r2SCAN with HSE06 band edges predicts that TiAl on GaN(000-1) (remark: this method failed its lab check) has an E_c − E_F at the interface of 0.36 eV and an E_F − E_v at the interface of 2.79 eV.